{"compound": "ordered PbSnS1.5Te0.5", "space_group": "No. 8", "method": "r2SCAN", "formation energy [eV/atom]": -0.49}
{"compound": "Au5GaP", "space_group": "P4/mmm", "method": "r2SCAN+rVV10", "formation energy [eV/atom]": 0.11}
{"compound": "AlLa2", "space_group": "C2/c", "method": "AM05", "remark": "doubtful: it includes the strain energy of another functional's geometry", "formation energy [eV/atom]": -0.20}
{"compound": "cesium iodate", "space_group": "No. 160", "method": "r2SCAN+D3", "formation energy [eV/atom]": -1.06, "observed": "CsIO3 (phase not stated): formation enthalpy = -526.3 kJ/mol (298 K)"}
{"compound": "tungsten monosulfide", "space_group": "No. 187", "method": "HSE06", "remark": "doubtful: it includes the strain energy of another functional's geometry", "formation energy [eV/atom]": 0.25}
{"compound": "Hf2Ru5B4", "space_group": "No. 55", "method": "r2SCAN", "formation energy [eV/atom]": -0.62}
{"compound": "In4AlN2Sb3", "space_group": "No. 160", "method": "HSE06", "formation energy [eV/atom]": 0.17}
{"compound": "In3Au", "space_group": "Fm-3m", "method": "PBEsol+SOC", "remark": "doubtful: it includes the strain energy of another functional's geometry", "formation energy [eV/atom]": 0.02}
{"compound": "MgHg2Te3", "space_group": "No. 9", "method": "r2SCAN+rVV10", "formation energy [eV/atom]": -0.44}
{"compound": "La6BiSb5", "space_group": "No. 12", "method": "r2SCAN+rVV10", "formation energy [eV/atom]": -1.48}
{"compound": "Mg3O2Se", "space_group": "No. 36", "method": "r2SCAN+rVV10", "formation energy [eV/atom]": -2.38}
{"compound": "HfNb2Ni6Ga3", "space_group": "No. 71", "method": "BEEF-vdW", "formation energy [eV/atom]": -0.42}
{"compound": "ordered W0.6Mo0.4Ge0.4Si1.6", "space_group": "No. 12", "method": "LDA", "remark": "doubtful: it includes the strain energy of another functional's geometry", "formation energy [eV/atom]": -0.39}
{"compound": "NiFe3O5F", "space_group": "No. 4", "method": "r2SCAN+U", "formation energy [eV/atom]": -1.73}
{"compound": "ferrosoferric oxide", "space_group": "No. 12", "method": "r2SCAN+U", "formation energy [eV/atom]": -1.61, "observed": "Fe3O4 (magnetite, Fd-3m): formation enthalpy = -1118.4 kJ/mol (298.15 K)"}
{"compound": "NiPd6Ga", "space_group": "No. 65", "method": "r2SCAN", "formation energy [eV/atom]": -0.22}
{"compound": "BaCaAuAg", "space_group": "No. 38", "method": "WC", "remark": "doubtful: it includes the strain energy of another functional's geometry", "formation energy [eV/atom]": -0.48}
{"compound": "Pb2Sn2HgS5", "space_group": "Cm", "method": "PBEsol", "formation energy [eV/atom]": -0.44}
{"compound": "calcium metaplumbate", "space_group": "No. 12", "method": "r2SCAN", "formation energy [eV/atom]": -1.88}
{"compound": "Ag3AuZn", "space_group": "C2/m", "method": "r2SCAN", "formation energy [eV/atom]": -0.08}
{"compound": "In4Ga2Se5S", "space_group": "No. 156", "method": "PET-MAD-S 1.6+D3(BJ) (machine-learned potential)", "formation energy [eV/atom]": -0.67}
{"compound": "Li3VSiO4(CO3)", "space_group": "No. 11", "method": "r2SCAN+U", "formation energy [eV/atom]": -2.42}
{"compound": "Sc6AlGaO", "space_group": "No. 216", "method": "LDA", "formation energy [eV/atom]": -1.09}
{"compound": "rock-salt BaSe", "space_group": "Fm-3m", "method": "HSEsol", "formation energy [eV/atom]": -2.31, "observed": "formation enthalpy = -89 kcal/mol, or -1.93 eV/atom (298.15 K)"}